Calculated properties

orthorhombic FeGdB4 in Pbam, #55
functional: r²SCAN
elastic modulus: 415 GPa
ν: 0.14
density: 7.27 g/cc
K: 190 GPa
AU: 0.13
K/G: 1.05

amorphous Si72H20C8 at 2.200 g/cm³
functional: r²SCAN+rVV10
remark: a learned potential made the glass
Young's modulus E: 99.2 GPa
⟨CN⟩: 3.99
mean bond distance: 2.293 Å
energy of formation: 0.210 eV/atom
scalar pressure: 1.2 GPa

non-crystalline C:H (42 at.% H, density 2.240 g/cm³)
functional: r²SCAN+rVV10
remark: a learned potential made the glass
Young's modulus E: 260.607 GPa
⟨CN⟩: 3.618
mean bond distance: 1.492 Å
energy of formation: 0.218 eV/atom
scalar pressure: 20.014 GPa

non-crystalline Si0.333C0.667:H (34 at.% H, density 2.087 g/cm³)
functional: r²SCAN+rVV10
remark: a learned potential made the glass
Young's modulus E: 132.840 GPa
mean bond distance: 1.815 Å
energy of formation: 0.106 eV/atom
scalar pressure: 0.595 GPa

non-crystalline Si0.568N0.432:H (12 at.% H, density 2.346 g/cm³)
functional: r²SCAN+rVV10
remark: a learned potential made the glass
Young's modulus E: 133.369 GPa
mean bond distance: 1.905 Å
energy of formation: -0.599 eV/atom
scalar pressure: -2.077 GPa